CsHgIn6 (R-3m); DFT-r2SCAN; formation energy -0.12 eV/atom